Calculated properties

Calculations on conduction-band electrons in CuScZrSe4 (Imma) with HSE06 + SOC yield a thermopower S with 1e+18 carriers/cm³ at 300 K of -304 μV/K, a thermopower S with 1e+19 carriers/cm³ at 300 K of -130 μV/K and a thermopower S with 1e+20 carriers/cm³ at 300 K of -47 μV/K. Calculations on conduction-band electrons in Nowotny–Juza LiZnAs with HSE06 + SOC yield a thermopower S with 1e+18 carriers/cm³ at 300 K of -377 μV/K, a thermopower S with 1e+19 carriers/cm³ at 300 K of -218 μV/K and a thermopower S with 1e+20 carriers/cm³ at 300 K of -87 μV/K.